{"formula": "ordered Mg0.5Cd0.5S", "sg": "P-4m2, No. 115", "xc": "r2SCAN", "shear modulus μ [GPa]": 18.9, "elastic modulus [GPa]": 51.3, "lateral contraction ratio ν": 0.36, "crystal density [g cm⁻³]": 3.47, "B [GPa]": 60.0, "elastic anisotropy index Aᵁ": 1.4}